Computed values

Formula & Space group & System & Method & Remark & Defect formation energy with E$_F$ halfway between the VBM and CBM [eV] \\
\hline
BaSnS$_3$ & No. 62 & Ba vacancy, growth conditions most conducive to defect formation & r2SCAN+rVV10 with HSE06 band edges & further charges may be stable & 1.45 \\
ZnGa$_2$O$_4$ & No. 74 & Ga on the Zn site, growth conditions most conducive to defect formation & r2SCAN with HSE06 band edges & - & -1.41 \\
c-Zr$_3$N$_4$ & No. 220 & Cr on the Zr site, host decomposition products as atomic reservoirs & r2SCAN with HSE06 band edges & - & 1.78 \\
BaY4Si5O17 & P21/m & Al on Si's site, site 2e at 0.06 0.25 0.78, in the growth that favours it most & r2SCAN with HSE06 band edges & further charges may be stable & -0.30 \\
orthorhombic Ca2Si & Pnma & Ni on Ca's site, site 4c at 0.15 0.25 0.58, in the growth that favours it most & r2SCAN with HSE06 band edges & - & 2.00 \\
CuPt2S4 & P2/m & O on S's site, site 2n at 0.24 0.5 0.78, in the growth that favours it most & r2SCAN with HSE06 band edges & - & 1.40 \\
Y$_3$BiO$_3$ & No. 12 & Bi vacancy, growth conditions most conducive to defect formation & r2SCAN with HSE06 band edges & - & 0.46 \\
Cd$_2$GeP$_4$ & No. 62 & O on the P site, 4c position, (x, y, z) = (0.1, 0.25, 0.96), growth chemical potentials minimizing the defect's E$_{form}$ & r2SCAN with HSE06 band edges & - & 1.85 \\
K$_3$B$_6$O$_{10}$Br & No. 160 & Br on the O site, 9b lattice site, (x, y, z) = (0.22, 0.78, 0.49), growth limit where this defect forms most easily & r2SCAN with HSE06 band edges & - & 3.31 \\
AgInTe$_2$ & No. 122 & Ag interstitial, growth conditions most conducive to defect formation & r2SCAN+rVV10 with HSE06 band edges & - & 0.68 \\
Ag$_2$GaBS$_4$ & No. 82 & H in an interstitial position, growth conditions most conducive to defect formation & r2SCAN with HSE06 band edges & - & 1.75 \\
Ba3(BO3)As & P63/mmc & O vacancy, in the growth that favours it most & r2SCAN with HSE06 band edges & further charges may be stable & 1.17 \\
Sr$_6$Sc$_2$Al$_4$O$_{15}$ & No. 5 & Si on the Al site, 4c position, (x, y, z) = (0.02, 0.5, 0.23), growth chemical potentials minimizing the defect's E$_{form}$ & r2SCAN with HSE06 band edges & - & -0.97 \\
InAl3Sb4 & P-43m & Ce on In's site, in the growth that favours it most & r2SCAN+rVV10 with HSE06 band edges & - & 2.55 \\
Li$_2$MgBr$_4$ & No. 65 & Eu on the Li site, growth conditions most conducive to defect formation & r2SCAN with HSE06 band edges & - & -0.10 \\
LuBi$_3$O$_6$ & No. 148 & Co on the Lu site, 3a site, fractional coordinates 0, 0, 0, growth limit where the defect forms most readily & r2SCAN with HSE06 band edges & further charges may be stable; Its formation energy is below zero at every Fermi level, so either the crystal takes up this defect in bulk, or a competing phase that would limit it isn't listed & -0.30 \\
AgCd$_2$AlTe$_4$ & No. 121 & Cd on the Al site, growth conditions most conducive to defect formation & r2SCAN+rVV10 with HSE06 band edges & - & 0.21 \\
Ba$_4$Sn$_3$O$_{10}$ & No. 139 & O vacancy, 4e position (0, 0, 0.07), grown under conditions most conducive to this defect & r2SCAN with HSE06 band edges & - & -0.71 \\
GaNbO$_4$ & No. 12 & O interstitial, growth conditions most conducive to defect formation & r2SCAN with HSE06 band edges & - & 2.47 \\
CsNaTiO$_3$ & No. 63 & Cs vacancy, growth conditions most conducive to defect formation & r2SCAN with HSE06 band edges & further charges may be stable & 0.36 \\
AgGaGeS$_4$ & No. 82 & Mg on the Ga site, growth conditions most conducive to defect formation & r2SCAN with HSE06 band edges & further charges may be stable & 0.39 \\
anti-K2NiF4-type Ba$_4$Sb$_2$O & - & O vacancy, growth conditions most conducive to defect formation & r2SCAN+rVV10 with HSE06 band edges & further charges may be stable; The perfect crystal gains by a distortion that a defect or a carrier set off in another calculation, so it is probably unstable at 0 K, and these numbers are for the undistorted form & -0.53 \\
rock-salt PbSe & Fm-3m & Br on Se's site, in the growth that favours it most & r2SCAN+rVV10 with HSE06 band edges & further charges may be stable & -0.11 \\
Be$_2$TeSe & No. 122 & Se vacancy, growth conditions most conducive to defect formation & r2SCAN with HSE06 band edges & - & 3.33 \\
Ba$_3$Si$_4$P$_6$ & No. 11 & S on the P site, 4f site at (0.29, 0.0, 0.18), at the chemical potential limit giving the lowest defect formation energy & r2SCAN with HSE06 band edges & - & 0.69 \\
Aurivillius-phase CaBi$_2$Ta$_2$O$_9$ & No. 36 & Bi vacancy, growth conditions most conducive to defect formation & r2SCAN with HSE06 band edges & further charges may be stable & 2.31 \\
Zr(PO$_4$)F & No. 15 & H in an interstitial position, growth conditions most conducive to defect formation & r2SCAN with HSE06 band edges & - & 0.66 \\
CuAlSeS & No. 24 & F on the Se site, growth conditions most conducive to defect formation & r2SCAN with HSE06 band edges & - & 2.10 \\
wurtzite BP & - & N on the P site, growth conditions most conducive to defect formation & r2SCAN with HSE06 band edges & - & 3.23 \\
Ag3Cu3P2S8 & P1 & interstitial H, in the growth that favours it most & r2SCAN with HSE06 band edges & - & 1.84 \\
CaAgScS3 & P21/m & Zr on Sc's site, in the growth that favours it most & r2SCAN with HSE06 band edges & - & 0.49 \\
Sr2LaGaO5 & Fmmm & La vacancy, in the growth that favours it most & r2SCAN with HSE06 band edges & - & -1.23 \\